Compound	Space group	Method	Remark	Result
Ti₄Zn₅	#139	r2SCAN meta-GGA	-	total magnetic moment 0.00 μB/formula unit
CsCl-type MnRh	-	r2SCAN meta-GGA	other calculations of this phase find no net moment	total magnetic moment 4.15 μB per formula unit
Co₂GaGe	#225	SCAN+rVV10	-	magnetic moment 1.48 μB/formula unit
FePdNi₂	#160	AM05	another spin order may be lower	total magnetic moment per formula unit 4.36 μB
SrTi4V3O12	C2/m	r2SCAN+U	-	magnetic moment per formula unit 0.00 μB
Ba₂OsBiO₆	#148	DFT-LDA	other calculations of this phase find no net moment	total magnetic moment per formula unit 2.81 μB
RbLuTiO₄	#129	DFT (PBE)	-	net moment per formula unit 0.00 μB
HfMo2	Fd-3m	HSEsol	-	magnetic moment 0.00 μB/formula unit
Cs4CaIn2As4	Pccm	r2SCAN meta-GGA	-	net magnetic moment 0.00 μB per formula unit
TiMn2Pt3Sb3	Imm2	r2SCAN meta-GGA	-	total magnetic moment per formula unit 9.0 μB
K4Mn2O7	C2/m	r2SCAN+U	-	total spin moment per formula unit 0.00 μB
Mn₂FePtNi₄	#25	DFT-LDA	another spin order may be lower	net magnetic moment 9.52 μB per formula unit
V2Pt9Ag	P4/mmm	r2SCAN meta-GGA	-	net magnetic moment 0.00 μB per formula unit
LiTi₃O₄	#12	r2SCAN meta-GGA	the magnetic order is undecided	total magnetic moment 0.00 μB/formula unit
Ba₂MnPuSe₅	#36	r2SCAN+rVV10	-	net moment 9.0 μB/formula unit
CrS	#194	HSE06 hybrid DFT	-	magnetic moment per formula unit 0.00 μB